Simulation summary

Crystal, Space group, System, Functional, Remark, Result, lab value
ZrTiGe2Si2, C2/m, -, PET-OMAD-S (machine-learned potential), -, lowest Γ-point phonon frequency excluding acoustic modes (imaginary reported as negative) 108.8 cm⁻¹, -
Pt9In2Bi, "P4/mmm, No. 123", -, r2SCAN, -, electronic density of states N(EF) with SO coupling 0.48 per eV per atom, -
Ti2VAg, "P4/mmm, No. 123", -, r2SCAN, -, site-resolved magnetic moment (Ti) -0.21 Bohr magnetons; site-resolved magnetic moment (V) 1.43 Bohr magnetons, -
Pm3AuO6, P-1, -, r2SCAN, -, number of electrons in occupied 5d states per Pm atom 1.2; occupied Pm 5d band centre relative to the VBM -2.43 eV; number of electrons in occupied 5d states per Au atom 8.8; occupied Au 5d band centre relative to the VBM -3.88 eV; number of electrons in occupied 2p states per O atom 4.9; occupied O 2p band centre relative to the VBM -1.94 eV, -
Fm-3m TbAs(100) on Pnma BaCu2Se2(100), -, -, r2SCAN+rVV10, -, minimum interfacial distance 2.35 angstrom; interface dipole Δ -0.536 eV, -
C11H15NO2, "P21, No. 4", -, r2SCAN+rVV10, -, number of electrons in occupied 2p states per N atom 3.7; occupied N 2p band centre relative to the VBM -5.47 eV, -
NbV2Fe3, "P4/mmm, No. 123", -, r2SCAN, -, maximum ρλ over the transport axes 16.5 ×10⁻¹⁶ Ω m²; degree of spin polarization of the current 37 %, -
I41/a CaMoO4(101) on Fddd SrN6(113), -, -, r2SCAN+rVV10, -, work of interfacial separation 0.750 J/m^2; minimum interfacial distance 2.44 angstrom; interface dipole Δ -0.465 eV, -
RbNiUS4, "P21/m, No. 11", -, r2SCAN, -, number of electrons in occupied 4p states per Rb atom 6.0; normalized first moment of the occupied Rb 4p projected density of states about EF -10.91 eV; number of electrons in occupied 3d states per Ni atom 8.5; normalized first moment of the occupied Ni 3d projected density of states about EF -2.69 eV; number of electrons in occupied 6d states per U atom 2.5; number of electrons in occupied 5f states per U atom 2.8, -
AgNi2Ga, "P4/mmm, No. 123", -, mBEEF, -, calculated band gap 0.00 eV, -
Cd4AsTe2I, "I-42m, No. 121", -, HSE06, -, calculated band gap 1.51 eV, -
VCrIrPt, Pmmm, -, r2SCAN with spin–orbit coupling, -, iridium orbital moment m_orb for S ∥ c -0.012 Bohr magnetons, -
SbI3Br2Cl6, "P-1, No. 2", -, r2SCAN+rVV10 shifted to the HSE06 gap, -, static refractive index n(0) 2.18; high-frequency dielectric constant ε∞ 4.74; index of refraction at 589 nm 2.43; Δn (long-wavelength limit) 0.617; birefringence Δn at 589 nm 0.871; direct optical absorption onset E_onset at 1 μm⁻¹ 2.19 eV, -
SrY2Si3O10, P-1, Y on Sr's site, r2SCAN with HSE06 band edges, -, number of unpaired electrons (q = +1) 0.00; number of unpaired electrons (q = 0) 1; number of unpaired electrons (q = -1) 0.00; number of unpaired electrons (q = -2) 1; number of unpaired electrons (q = -3) 0.00, -
La3CrIn3Ge2, "P-62m, No. 189", -, r2SCAN, -, N_5d(EF) of La in states/(eV·La atom) 0.51; N_4f(EF) of La in states/(eV·La atom) 0.046; N_3d(EF) of Cr in states/(eV·Cr atom) 0.32; N_5s(EF) of In in states/(eV·In atom) 0.018; N_5p(EF) of In in states/(eV·In atom) 0.18; N_4s(EF) of Ge in states/(eV·Ge atom) 0.018, -
Cr2O3, R-3c, -, r2SCAN+D4, -, ΔEf -2.51 eV per atom, formation enthalpy = -1140 kJ/mol
Ag2BeSiS4, "I-4, No. 82", -, HSE06, -, calculated smallest valence-to-conduction band separation at the same k-point 3.52 eV, -
Ca3Ag2Sn, "P-3m1, No. 164", -, r2SCAN, -, mean Ca Bader volume 15.0 Å^3; mean Ag Bader volume 33.9 Å^3; mean Sn Bader volume 43.1 Å^3, -
MgFeRh4Al2, "P4/mmm, No. 123", -, r2SCAN, -, Mg-site Vzz -0.06 ×10²¹ V/m²; asymmetry parameter η of the Mg EFG tensor 0.00; magnitude of the Mg quadrupole coupling constant 0.269 MHz; highest ν_NQR(Mg) 0.081 MHz; Fe-site Vzz 0.70 ×10²¹ V/m²; asymmetry parameter η of the Fe EFG tensor 0.00, -
ordered CdSe0.25S0.75, "R3m, No. 160", -, r2SCAN+rVV10, -, pressure shift rate of the highest-frequency vibrational mode 6.5 cm-1/GPa; Grueneisen coefficient of the highest-lying vibrational mode 1.31; minimum mode Grüneisen parameter γ_min (ω ≥ 50 cm-1) 0.8; bulk modulus B 61 GPa, -
Zr3IrRhAuZn3, P3, -, LDA, -, DOS within ~0.4 eV of EF 0.603 states/eV per atom, -
C28H8F10S4, "P-1, No. 2", -, HSE06, -, calculated smallest valence-to-conduction band separation at the same k-point 1.94 eV; calculated band-gap energy (incl. SOC) 1.86 eV, -
Mg2Au on β-Ga2O3(100), -, -, r2SCAN with HSE06 band edges, this method failed its lab check, φBn 0.05 eV; φBp 4.14 eV, -
C28H16Cu2F8N2O10, "P-1, No. 2", -, r2SCAN+rVV10, -, number of electrons in occupied 2p states per C atom 2.4; occupied C 2p band centre relative to the VBM -5.51 eV; number of electrons in occupied 2p states per O atom 4.8; occupied O 2p band centre relative to the VBM -3.92 eV; number of electrons in occupied 2p states per F atom 5.2; occupied F 2p band centre relative to the VBM -6.51 eV, -
Ta3FeCo7Sn, "R3m, No. 160", at a pressure of 6 GPa, SCAN+rVV10, -, net magnetic moment μ 0.79 Bohr magnetons per atom, -
In4Ga4SeTe7, "Pm, No. 6", "silicon substitutional on gallium (site 2 of 4), site fraction 1/8", r2SCAN+D3(BJ), doubtful, ΔE_sub 1.78 eV, -
(CF4)(NOF3), "P1, No. 1", -, BSE on r2SCAN, -, nitrogen K-edge XANES linear dichroic signal 25.95 Mb; energy of the first N K-edge peak below the conduction band minimum (BSE) 6.9 eV, -
Ba2Ni2Cu, Cm, -, r2SCAN, -, ΔEf 0.00 eV per atom, -
Al2N, R-3m, -, r2SCAN+D3(BJ), -, lowest Γ-point phonon frequency excluding acoustic modes (imaginary reported as negative) 103.2 cm⁻¹, -
CdP2, Pna21, "Se on P's site, site 4a at 0.01 0.73 0.15", r2SCAN with HSE06 band edges, further charges may be stable, "PL FWHM (300 K, hole capture, initial charge -1) 0.34 eV", -
Tl2MnSnTe4, "I-42m, No. 121", -, r2SCAN with spin–orbit coupling, -, tellurium orbital moment m_orb for S ∥ c -0.001 Bohr magnetons; orbital magnetic moment of tellurium with spins along the a axis -0.002 Bohr magnetons, -
Cu2Fe3PdO8, "R-3m, No. 166", -, r2SCAN+U, -, ΔEf -1.17 eV per atom, -